DFT results

r²SCAN run on Al2Ru3Hf in P4/mmm finished: quadrupole coupling size (Al) = 1.71 MHz, highest NQR line (Al) = 0.512 MHz
r2SCAN+U run on InCuAgF6 in C2/c finished: nearest neighbours (Cu–F) = 1.91 Å, nearest neighbours (In–F) = 2.07 Å, nearest neighbours (Ag–F) = 2.42 Å
r2SCAN+rVV10 run on HgAc2S4 in C2/m finished: energy above hull = 30 meV/atom, cohesive energy = 4.83 eV/atom, density = 5.99 g/cm³, formation energy with spin-orbit coupling = -1.864 eV/atom
r²SCAN run on CaB2C2 in I4/mcm finished: electron density of states mass = 1.1 m_e, effective density of conduction states at 300 K = 2.7e+19 per cm³, distance to the next conduction band = 2.81 eV, hole mass = 0.54 m_e, hole density of states mass = 1.7 m_e, effective density of valence states at 300 K = 5.7e+19 per cm³
GGA-PBEsol run on Rh2LaB2N(100) slab in I4/mmm, 9.7 Å thick layer finished: work function = 3.99 eV
HSE run on Y8As3PS3 in R-3m, neutral P_i center, 30-atom simulation cell finished: density of states within about 0.4 eV of the Fermi level = 0.283 states/eV per atom
r2SCAN+U run on SrCuNiF6 in C2 finished: elastic constant (C11) = 107 GPa, elastic constant (C12) = 55.8 GPa, elastic constant (C13) = 58.0 GPa, elastic constant (C22) = 119 GPa, elastic constant (C23) = 56.6 GPa, elastic constant (C33) = 86.8 GPa
HSE run on CrCoCuF6 in P-31c finished: calculated least direct gap = 2.44 eV
r²SCAN run on IrW2N in P-6m2 finished: shear modulus = 198 GPa, Young's modulus = 506 GPa
r²SCAN run on CoY4Te in Pnma finished: states at the Fermi level per eV per atom of its element (Y 4d) = 0.54, states at the Fermi level per eV per atom of its element (Co 3d) = 0.37, states at the Fermi level per eV per atom of its element (Te 5s) = 0.007, states at the Fermi level per eV per atom of its element (Te 5p) = 0.028
r²SCAN run on Bi3Rh4MgLa2 in P-4m2 finished: field gradient Vzz (La) = 4.45 ×10²¹ V/m², field gradient's asymmetry (La) = 0.05, quadrupole coupling size (La) = 22.2 MHz, highest NQR line (La) = 4.75 MHz, field gradient Vzz (Mg) = -0.17 ×10²¹ V/m², field gradient's asymmetry (Mg) = 0.00
r2SCAN0 run on huntite-type gadolinium ferroborate finished: formation energy = -2.61 eV/atom
r2SCAN with HSE06 band edges run on La3Mo4O16F in P-1, O vacancy, site 2i at 0.45 0.83 0.0 (remark: further charges may be stable) finished: unpaired electrons (charge +2) = 0.00, unpaired electrons (charge +1) = 1, unpaired electrons (charge 0) = 0.00
evGW@r2SCAN run on ordered Ga0.75Al0.25Sb0.25As0.75 in Pmm2 finished: calculated smallest direct gap = 1.408 eV
r2SCAN+rVV10 run on Sn2Cs2O3 in I2_13 finished: shear modulus = 14 GPa, Young's modulus = 36 GPa
r²SCAN run on Cu5Pd4 in Immm finished: interband ε2 (3 eV) = 10, interband ε2 (5 eV) = 6.3
r2SCAN+rVV10 run on C7H7BO3 in Cc finished: mean Bader basin volume (C) = 10.4 Å³, mean Bader basin volume (H) = 4.8 Å³, mean Bader basin volume (B) = 2.0 Å³, mean Bader basin volume (O) = 17.7 Å³
r²SCAN run on farringtonite tribasic magnesium phosphate(001) slab in P2_1/c, a half-occupied layer of Mg termination above O finished: outer atoms move out from slab middle (Mg) = -0.72 Å
r²SCAN run on Ga2InAuLa in Imm2 finished: field gradient Vzz (La) = 7.08 ×10²¹ V/m², field gradient's asymmetry (La) = 0.23, quadrupole coupling size (La) = 35.3 MHz, highest NQR line (La) = 7.52 MHz, field gradient Vzz (In) = -11.1 ×10²¹ V/m², field gradient's asymmetry (In) = 0.84
r2SCAN+U+rVV10 run on CrSiF6·4H2O in P21/c finished: nearest neighbours (H–O) = 0.98 Å, nearest neighbours (Si–F) = 1.67 Å, nearest neighbours (H–F) = 1.69 Å, nearest neighbours (Cr–O) = 2.04 Å
r2SCAN0 run on Hf2InC MAX phase in P63/mmc finished: volume = 17.5 Å³/atom
r²SCAN run on Au17Ca2 in R-3m finished: unscreened plasma energy of free electrons = 4.70 eV, least unscreened plasma energy over polarisations = 3.82 eV, plasmonic quality −ε1/ε2 at 633 nm = 1.4, sunlight absorbed by an opaque piece = 30 %, daylight through a 10 nm film = 43 %, width of hyperbolic range = 0.00 eV
HSE run on Pt2Ba5O9 in P321 finished: calculated least direct gap = 3.71 eV, calculated band gap with spin-orbit coupling = 3.56 eV, calculated least direct gap with spin-orbit coupling = 3.56 eV
rVV10 run on Ba2SCl2 in P-3m1 finished: shear modulus (Hill average) = 14.72 GPa, Young's modulus (Hill average) = 38.97 GPa, elastic constant C11 = 56.55 GPa, elastic constant C12 = 32.00 GPa, elastic constant C13 = 29.42 GPa